Computed values

GGA-PBE predicts that TiMo [Fd-3m] has a volume of the unit cell of 256.2 Å³ and a number of atoms in the cell of 16.
PET-OMat-S+D3(BJ) (machine-learned potential) predicts that orthorhombic SnH3Cl [Cmc21] has a unit cell volume (20 atoms) of 351.9 Å³ and a volume per atom of 17.59 Å³.